Simulation summary

r2SCAN meta-GGA run on AgCl5Cs2Ge in Ima2 finished: magnetic moment = 0.00 μB/formula unit
HSE06 hybrid DFT run on AgAuNi10 in C2/m (remark: doubtful: the cell isn't fully relaxed; another spin order may be lower) finished: magnetic moment = 9.23 μB/formula unit
HSE06 hybrid DFT run on Ni5Pd4 in I4/mmm finished: magnetic moment = 5.20 μB/formula unit
HSEsol run on Cs2BiInBr6 in P21/c finished: magnetic moment = 0.00 μB/formula unit
r2SCAN meta-GGA run on BrCa6I2N3 in P-3m1 finished: magnetic moment = 0.00 μB/formula unit
r2SCAN meta-GGA run on HfO4Sn2 in P4_2/mbc finished: magnetic moment = 0.00 μB/formula unit
r²SCAN+rVV10 run on BrGeN in Cm finished: magnetic moment = 0.00 μB/formula unit
rev-vdW-DF2 run on titanium aluminium carbide 312 in P6_3/mmc finished: magnetic moment = 0.00 μB/formula unit
r2SCAN meta-GGA run on Ni15Pr2 in R-3m (remark: 4f moments left out) finished: magnetic moment = 6.81 μB/formula unit
AM05 run on Fe4NiPt3 in Pmmm (remark: another spin order may be lower) finished: magnetic moment = 13.32 μB/formula unit
r2SCAN meta-GGA run on hafnium monohydride in P4_2/mmc finished: magnetic moment = 0.00 μB/formula unit
r2SCAN meta-GGA run on Mg2Pt9W in P4/mmm finished: magnetic moment = 0.00 μB/formula unit
DFT-LDA run on HfS2Se4V2 in P3m1 (remark: another spin order may be lower) finished: magnetic moment = 1.80 μB/formula unit
DFT-LDA run on MoS2Se2V in P3m1 (remark: another spin order may be lower) finished: magnetic moment = 0.61 μB/formula unit
r2SCAN meta-GGA run on Ag2LaMg4 in I4/mmm finished: magnetic moment = 0.00 μB/formula unit
r2SCAN meta-GGA run on CuGeLiMgTe4 in I-4 finished: magnetic moment = 0.00 μB/formula unit
r²SCAN+rVV10 run on Na2BeSnS4 in I-42m finished: magnetic moment = 0.00 μB/formula unit
HSE06 hybrid DFT run on orthorhombic perovskite strontium metaplumbate finished: magnetic moment = 0.00 μB/formula unit
r²SCAN+U run on Ni4O8Ra in R-3m finished: magnetic moment = 0.00 μB/formula unit
r2SCAN meta-GGA run on MgMnSc4Te8 in F-43m (remark: the magnetic order is undecided) finished: magnetic moment = 5.00 μB/formula unit
r2SCAN meta-GGA run on LiZrCoPb in P4222 (remark: another spin order may be lower) finished: magnetic moment = 0.88 μB/formula unit
r²SCAN+D4 run on SiTe4Y2 in R-3m finished: magnetic moment = 0.00 μB/formula unit
HSE06 hybrid DFT run on HfO5SiSr in C2/c finished: magnetic moment = 0.00 μB/formula unit
r2SCAN meta-GGA run on Al2Ba2FeO6 in C2/m finished: magnetic moment = 0.00 μB/formula unit
r2SCAN meta-GGA run on AgNi2S4V in P-42m (remark: other calculations of this phase find no net moment) finished: magnetic moment = 1.99 μB/formula unit
HSE06 hybrid DFT run on MoO3 in P31c finished: magnetic moment = 0.00 μB/formula unit
r2SCAN meta-GGA run on Co3Ni in P6_3/mmc finished: magnetic moment = 6.06 μB/formula unit
DFT (PBE) run on AlGaGe2Mn2 in P4mm (remark: another spin order may be lower) finished: magnetic moment = 3.56 μB/formula unit
DFT (PBE) run on In6Pd2Rh3 in P4/mmm finished: magnetic moment = 0.00 μB/formula unit
r2SCAN meta-GGA run on Cs3TlF6 in I4/mmm finished: magnetic moment = 0.00 μB/formula unit
r2SCAN meta-GGA run on Bi2CoTi6 in P-62m finished: magnetic moment = 0.00 μB/formula unit
DFT-LDA run on ScFe2Ga4 in I4/mmm (remark: another spin order may be lower) finished: magnetic moment = 3.37 μB/formula unit